DFT results

## CsO4I in I41/amd
r2SCAN results
mh* (harmonic average over directions): 4.361 m₀
maximum phonon frequency at Γ (simulation cell): 869.9 cm-1

## Ba₄ZrTi₃O₁₂ in I4mm
r²SCAN shifted to the HSE06 gap results
long-wavelength refractive index: 2.19
high-frequency dielectric constant ε∞: 4.79
n(589 nm): 2.26
birefringence in the long-wavelength limit: 0.028
birefringence Δn at 589 nm: 0.041
Abbe no.: 23

## BaGa₂GeO₆ in C2/c
HSE06 results
high-frequency dielectric constant ε∞: 3.02
refr. index: 1.74
refractive index anisotropy (Δn): 0.100
below-gap reflectance: 0.073
electronic polarizability volume: 14.6 Å³ per formula unit

## CrNi₅Zn₄ in P4/mmm
r2SCAN results
PDOS(EF) of chromium 3d orbitals per eV per atom of Cr: 1.02
PDOS(EF) of nickel 3d orbitals per eV per atom of Ni: 0.53
PDOS(EF) of zinc 3d orbitals per eV per atom of Zn: 0.009

## Rb₂LiRhF₆ in Fm3̄m
r²SCAN shifted to the HSE06 gap results
energy at which direct absorption first reaches 10 per micrometre: 7.55 eV
absorption coefficient at 589 nm from direct transitions: 0.00 per μm
ideal PCE at 0.5 μm absorber thickness (direct transitions only): 0.0 %

## LaAu₃Ga₄ in P4/mmm
r2SCAN results
L* (CIELAB colour): 82
color coordinate a*: -5
CIELAB b*: 1
C* value in CIELAB color space: 5

## Ba₂ZnO₃ in Immm
r2SCAN results
lowest q = 0 optical phonon frequency ν_opt (minus sign if imaginary): -204.9 cm-1
relative permittivity εr (electronic contribution, averaged over directions): 4.505
directionally averaged long-wavelength refractive index: 2.123

## RbRhS₂ in R3̄m
r²SCAN+rVV10 results
cell volume per atom: 20.8 Å³ per atom

## Ti4C5 in I4/m
MACE-MPA-0 (machine-learned potential) results
remark: without LO-TO splitting
highest optical phonon frequency at Γ: 597 cm-1

## RbLi₂Mg₂F₇ in I4/mmm
r2SCAN results
energy above the convex hull: 16 meV atom⁻¹
E_coh: 4.60 eV atom⁻¹
crystallographic density Dx: 3.49 g/cc

## C6H3CsN2O6 in P-1
r²SCAN+rVV10 results
energy above the convex hull: 514 meV atom⁻¹
E_coh: 4.96 eV atom⁻¹
crystallographic density Dx: 2.67 g/cc

## GaAlSb2 in I-42d, interstitial H
r²SCAN+rVV10, against HSE06's band edges results
donor ionisation energy (EC − ED): 1.05 eV
acceptor transition level relative to the valence band maximum: 0.37 eV
deepest defect transition level, from the nearer of the VBM and CBM: 0.37 eV
H⁺ interstitial formation energy at the valence band edge: 1.56 eV

## TaTiNb₂Zn₁₂ in I4/mmm
SevenNet-0 (machine-learned potential) results
bulk modulus B: 121 GPa

## cobalt orthovanadate (Co₃V₂O₈) in P1̄
CHGNet 0.3.0 (machine-learned potential) results
Hill shear modulus: 15.76 GPa
Young's modulus E in the Hill approximation: 42.50 GPa
Voigt-Reuss-Hill Poisson ratio ν_VRH: 0.348
longitudinal wave velocity of the polycrystalline aggregate: 4.100 km/s
shear sound speed (polycrystalline): 1.980 km/s
θD^el: 282.4 K

## LiMgAlH₆ in P321
r2SCAN results
largest component of the Pockels tensor: 0.48 pm/V
maximum electro-optic figure of merit n³r: 3.47 pm/V
highest n³r normalized by the relative permittivity in the field direction: 0.36 pm/V

## Ti₃Ge in P4₂/n
r2SCAN results
cell volume per atom: 16.9 Å³ per atom